Q: What does the RPA on formation and cohesion (on r2SCAN's orbitals) give for Li2SbF5 (Cm)?
A: The cohesive energy E_coh from ACFDT-RPA is 3.89 eV atom⁻¹ and the random-phase-approximation (RPA) formation energy is -2.737 eV atom⁻¹.

Task: estimate the the RPA on formation and cohesion (on r2SCAN's orbitals) result for LiSrP (P63/mmc).
Answer: cohesive energy E_coh from ACFDT-RPA 3.25 eV atom⁻¹ and random-phase-approximation (RPA) formation energy -1.149 eV atom⁻¹

Q: What does the RPA on formation and cohesion (on r2SCAN's orbitals) give for sodalite-type tetracalcium trialuminate?
A: The cohesive energy E_coh from ACFDT-RPA is 5.84 eV atom⁻¹ and the random-phase-approximation (RPA) formation energy is -3.34 eV atom⁻¹.

Q: What does the RPA on formation and cohesion (on r2SCAN's orbitals) give for tetragonal hafnium dioxide?
A: The cohesive energy E_coh from ACFDT-RPA is 7.48 eV atom⁻¹ and the random-phase-approximation (RPA) formation energy is -3.73 eV atom⁻¹.
Experiment gives HfO2 (monoclinic, P21/c) a formation enthalpy of -1144.7 kJ/mol (298 K). Experiment gives HfO2 (phase not stated) a cohesive energy of 7.98 eV per atom (atomization enthalpy at 298 K, from measured heats, thermochemical cycle).

Task: estimate the the RPA on formation and cohesion (on r2SCAN's orbitals) result for AsS₂Sb₂ (C2/m).
Answer: cohesive energy E_coh from ACFDT-RPA 2.97 eV atom⁻¹ and random-phase-approximation (RPA) formation energy -0.22 eV atom⁻¹